First-principles data

compound, space group, system, functional, remark, result
ZrCu2Zn, F-43m, -, DFT-r2SCAN, -, optical reflectivity R at 450 nm 44 %; optical reflectivity R at 550 nm 38 %; optical reflectivity R at 633 nm 50 %; optical reflectivity R at 650 nm 51 %
P41212 SiO2(100) on P-4m2 AlGaAs2(100) [zincblende (110)], -, -, r2SCAN+rVV10, -, minimum interfacial distance 1.77 Å
Y5Cu2Bi, I4/mcm, -, DFT-r2SCAN, -, occupation n_6p per Bi atom 3.8; occupied Bi 6p band center relative to the Fermi level -3.01 eV
V10NbW, C2/m, C2/m order, DFT-PBEsol, -, DOS within ~0.4 eV of E_F 1.480 states/eV per atom
C14H12Br2CoO6, C2/c, -, r2SCAN+rVV10, -, occupation n_3d per Co atom 7.2; VBM-referenced center of mass of the occupied Co 3d partial DOS -1.89 eV; occupation n_1s per H atom 0.6; VBM-referenced center of mass of the occupied H 1s partial DOS -7.24 eV; occupation n_2p per C atom 2.5; VBM-referenced center of mass of the occupied C 2p partial DOS -5.96 eV
Ti4MoFe3, P4/mmm, -, DFT-r2SCAN, -, Fermi-level DOS projected onto Ti 3d orbitals (per eV per Ti atom) 0.33; Fermi-level DOS projected onto Mo 4d orbitals (per eV per Mo atom) 1.21; Fermi-level DOS projected onto Fe 3d orbitals (per eV per Fe atom) 0.27
WMoRuIr5, Pmm2, -, DFT-HSE06, -, DOS within ~0.2 eV of E_F 0.381 states/eV per atom
Ac2PbAt2, R-3m, -, r2SCAN+rVV10, -, mean net atomic charge of Ac from Bader analysis 1.75 e; mean net atomic charge of Pb from Bader analysis -2.06 e; mean net atomic charge of At from Bader analysis -0.72 e
strontium magnesium tetrafluoride, Cmc2_1, conduction-band electrons, r2SCAN+SOC, -, "S (600 K, doping 1e+18 cm⁻³) -511 μV/K; S (600 K, doping 1e+19 cm⁻³) -315 μV/K; S (600 K, doping 1e+20 cm⁻³) -137 μV/K"
K2BaSnI6, R3, -0.8% uniaxial strain along [11-20], DFT-HSE06, -, lowest zone-centre optic mode frequency (negative when imaginary) 29.08 cm-1
MgHg2CdGe2Si2P8, P-4, -, DFT-r2SCAN, -, atomic volume 22 Å³/atom
Sc2ZrRu2, Cmmm, -, DFT-r2SCAN, -, maximum ρλ over the transport axes 20.2 ×10⁻¹⁶ Ω m²
Bi2InSe4, R-3m, -, PBEsol+SOC, -, ω_p 3.4 eV; rms Fermi velocity √⟨v_F²⟩ 0.38 ×10⁶ m/s; D(E_F) including both spins 0.80 per eV per atom; electron–phonon mass-enhancement parameter λ 2.56; electron–phonon transport coupling constant λ_tr 2.63; λ_tr-weighted median phonon energy 7.3 meV
W3Mn20C6, R-3m, -, DFT-r2SCAN, "metallic, and in good metals electrons carry most of the heat", Pugh ratio (K/G) 1.43; longitudinal acoustic velocity 5.50 km/s; transverse speed of sound 3.31 km/s; mean sound velocity v_m 3.66 km/s; Debye temperature θ_D 493 K; minimum phonon thermal conductivity 1.4 W/(m K)
Ba4RhSbO8, Cmmm, free holes, r2SCAN+SOC, "The undoped crystal's own electrons and holes change the coefficient by 10 μV/K or more up to 10¹⁹ per cm³ at 600 K and up to 10²⁰ at 900 K, and the second set's often at heavier doping and lower temperature too. Those values, of which some even have their sign reversed, hang on the gap, and on giving electrons and holes the same relaxation time. r2SCAN usually makes a gap too narrow. HSE06 gives these bands a gap of 1.84 eV", peak relaxation-time-normalized power factor at 300 K 6.9 ×10¹⁰ W/(m K² s); peak relaxation-time-normalized power factor at 600 K 11 ×10¹⁰ W/(m K² s); peak relaxation-time-normalized power factor at 900 K 11 ×10¹⁰ W/(m K² s)
TaPd2Cu, I4/mmm, -, HISS, -, calculated E_gap 0.0 eV